DFT results

[GGA-PBE] monoclinic Ba2 O1 S3 Si1 (#11): cell volume (14 atoms) = 353.4 Å³
[WC] tetragonal rubidium silver oxide (RbAgO) (#139): volume of the conventional unit cell = 574.2 Å³, number of formula units Z = 8
[r²SCAN] rhombohedral lithium scandium protactinium sulfide (Li₄Sc₃PaS₈) (#166): cell volume (hexagonal axes, 48 atoms) = 897.1 Å³, volume per atom = 18.69 Å³
[r²SCAN] orthorhombic Fe₅Pt₃ intermetallic (#65): cell volume V = 217.0 Å³, number of atoms in the cell = 16